First-principles data

Li2Ni2B [Pbam] | DFT (r2SCAN) | energy above competing phases: 11 meV/atom | states at Fermi level: 0.22 per eV per atom
triclinic ZnGa$_{2}$TeSe$_{3}$ [#1] | r²SCAN+rVV10 | elastic constant (C24): -5.2 GPa | elastic constant (C25): -0.3 GPa | elastic constant (C26): 3.1 GPa | elastic constant (C34): -4.6 GPa | elastic constant (C35): -4.1 GPa | elastic constant (C36): 0.1 GPa
orthorhombic LiEuSb [#62] | r²SCAN+rVV10 | field gradient Vzz (Li): 0.05 ×10²¹ V/m² | field gradient's asymmetry (Li): 0.32 | quadrupole coupling size (Li): 0.046 MHz | highest NQR line (Li): 0.023 MHz | field gradient Vzz (Eu): 3.64 ×10²¹ V/m² | field gradient's asymmetry (Eu): 0.45
Mg2SnSiN4 [I-4] | DFT (r2SCAN) | elastic constant C13: 134.3 GPa | elastic constant C33: 200.1 GPa | elastic constant C44: 133.4 GPa | Poisson's ratio (Hill average): 0.274 | longitudinal speed of sound in a polycrystal: 7.937 km/s | transverse speed of sound in a polycrystal: 4.427 km/s
monoclinic CoPd$_{2}$ [#12], spin-paired calculation | LAK (remark: doubtful: it includes the strain energy of another functional's geometry) | energy relative to the ferromagnetic start: 1358 meV per Co atom
β-GaS [P63/mmc] | hybrid DFT (HSE06) | computed band gap: 2.33 eV; vs experiment: band gap 2.5 eV
monoclinic Ti$_{4}$Ge$_{3}$Si [#11], dilute Sb impurity | DFT (r2SCAN) (remark: it replaces Ge) | heat of solution at saturation: 1.21 eV | change of volume: 8.6 Å³ per solute atom
tetragonal Ba$_{2}$Zn$_{4}$In$_{3}$Ga [#115] | DFT (r2SCAN) | unscreened plasma energy of free electrons: 5.23 eV | least unscreened plasma energy over polarisations: 4.56 eV | lowest plasmon: 10.57 eV | plasmonic quality −ε1/ε2 at 633 nm: 0.25 | sunlight absorbed by an opaque piece: 38 % | daylight through a 10 nm film: 28 %
α-copper arsenate (100) [#14], Cu termination above half a plane of O and O | DFT (r2SCAN) | outer atoms move out from slab middle (Cu): -1.11 Å
triclinic ZnGa$_{2}$S$_{2}$TeSe [#1] | DFT-PBEsol | hole mass (harmonic mean over directions): 0.301 m_e | median energy of the optical transitions: 4.783 eV
monoclinic Mn$_{4}$FeGa [#12] | hybrid DFT (HSE06) | density of states within about 0.4 eV of the Fermi level: 0.419 states/eV per atom | spin polarisation near the Fermi level: -41.75 % | largest spin moment on one atom: 4.237 μB
tetragonal Fe$_{6}$AlGe [#123] | r²SCAN+rVV10 | energy of formation: -0.13 eV/atom
tetragonal V$_{5}$Mn$_{4}$Co [#123] | DFT (r2SCAN) | absorption of a small sphere in water (400 to 700 nm): 9.4 μm²/μm³ | absorption of a small sphere in water (700 to 1350 nm): 5.0 μm²/μm³
Y3AgAl3Sn2 [P-62m] | DFT (r2SCAN) | electrons per atom (filled shells, Y 4d): 2.2 | band centre from the Fermi level (filled shells, Y 4d): -2.37 eV | electrons per atom (filled shells, Ag 4d): 9.7 | band centre from the Fermi level (filled shells, Ag 4d): -6.10 eV | electrons per atom (filled shells, Al 3p): 2.3 | band centre from the Fermi level (filled shells, Al 3p): -3.36 eV
trigonal CaPaNi2P2 [P-3m1, no. 164] | DFT (r2SCAN) | permittivity at 633 nm (ε1): 9.3 | permittivity at 633 nm (ε2): 20
cubic Cs$_{2}$AgRhBr$_{6}$ [#225] | hybrid DFT (HSE06) | computed least direct gap: 1.69 eV | computed band gap with spin-orbit coupling: 1.40 eV | computed least direct gap with spin-orbit coupling: 1.56 eV
tetragonal Zr$_{2}$Ru$_{3}$Al [#123] | DFT (r2SCAN) | interband ε2 (3 eV): 20 | interband ε2 (5 eV): 13
tetragonal Ti$_{8}$Al (001) [#139], thickness t = 3.9 Å | HSE03 | density of states within about 0.2 eV of the Fermi level: 0.946 states/eV per atom
hexagonal YCu$_{5}$(10$\bar{1}$0) on rhombohedral calcium hexafluoroplatinate (01$\bar{1}$2) | r²SCAN+rVV10 | shortest distance across: 1.93 Å | interface dipole: -1.92 eV
NiRu2IrAl4 [R-3m] | DFT (r2SCAN) | unscreened plasma energy of free electrons: 5.04 eV | least unscreened plasma energy over polarisations: 4.95 eV | lowest plasmon: 21.90 eV | sunlight absorbed by an opaque piece: 47 % | daylight through a 10 nm film: 30 % | width of hyperbolic range: 0.00 eV
tetragonal CoIn$_{2}$Ni$_{9}$ [#123] | DFT-PBEsol | volume: 11.8 Å³/atom
tetragonal Hf$_{3}$ZrO$_{8}$ [#121], Nb$_{\mathrm{Zr}}$ | r²SCAN with HSE06 band edges | unpaired electrons (charge +1): 0.00 | unpaired electrons (charge 0): 1 | unpaired electrons (charge -1): 2
monoclinic AgRhTe$_{4}$ [#14], gap: HSE06 | r²SCAN, with independent particles | thickness for an optical density of 3 at 193 nm: 55 nm | film's refractive index n at 193 nm: 1.56 | film's extinction coefficient k at 193 nm: 1.97
MgRhAsO6 [P-31c] | DFT (r2SCAN) | mean Bader basin volume (Mg): 4.9 Å³ | mean Bader basin volume (Rh): 10.3 Å³ | mean Bader basin volume (As): 5.8 Å³ | mean Bader basin volume (O): 12.1 Å³
KAgTcBr6 [P-31c] | r²SCAN+rVV10 | volume: 31.7 Å³/atom
tetragonal gallium(III) telluride (Ga$_{2}$Te$_{3}$) [#109], +1.5% (001) biaxial strain | DFT (r2SCAN) | static permittivity: 9.2
non-crystalline GeSe$_{3}$ | r²SCAN+rVV10 (remark: a learned potential made the glass; this method failed its lab check; its conductivities tend to be low) | Allen-Feldman thermal conductivity (600 K): 0.145 W/(m K)
CaPt3Al2 [P6/mmm] | DFT (r2SCAN) | bulk modulus: 147 GPa
monoclinic Sr$_{6}$Sc$_{2}$Al$_{4}$O$_{15}$ [#5], Zr$_{\mathrm{Sc}}$, in the growth regime where the defect forms most readily | r²SCAN with HSE06 band edges | formation energy with Fermi level in mid gap: -1.10 eV
monoclinic IGZO (InGaZnO$_{4}$) [#10], Hf$_{\mathrm{In}}$–W$_{\mathrm{In}}$ complex, ordered alloy phase | PBE0 | transition level above valence band (+3/+2): 2.76 eV
monoclinic CrV$_{2}$Se$_{6}$ [#12] | r²SCAN+rVV10 | bulk modulus: 38 GPa
rhombohedral BaRhCl$_{6}$ [#166] | DFT (r2SCAN) | energy of formation: -1.49 eV/atom